With HSE06+BSE, we obtain for HfO$_3$Sr [Cmcm] (+2% strain along [100], no Poisson relaxation) a refractive index at 589 nm with excitons of 1.798.
Calculations on CdBr2 [P3m1] with HSE06+BSE yield a refractive index at 589 nm with excitons of 2.228. When CdBr2 (R-3m) is measured, the refractive index is 2.027 (at 589 nm, middle principal value).
With HSE06+BSE, we obtain for RhC$_6$N$_6$H$_3$ [P$\bar{3}$1m] (+1.2% biaxial strain parallel to (0001)) a refractive index at 589 nm with excitons of 1.762.
With HSE06+BSE, we obtain for Ca$_3$MgO$_4$ [Pmmm] a refractive index at 589 nm with excitons of 1.939.
Calculations on cubic diamond (C) (+2.4% axial strain in the [111] direction) with HSE06+BSE yield a refractive index at 589 nm with excitons of 2.527. Measurements on unstrained C (diamond, Fd-3m) find a refractive index of 2.4 (293 K).
With HSE06+BSE, we obtain for CsI$_3$Tl$_2$ [P$\bar{3}$m1] (cell parameters taken from CsK$_2$I$_3$) a refractive index at 589 nm with excitons of 2.438.
Calculations on BN$_2$Sc [P3m1] with G0W0+BSE yield a refractive index at 589 nm with excitons of 2.757.
Calculations on BeGeN2 [I-42d] with HSE06+BSE yield a refractive index at 589 nm with excitons of 2.292.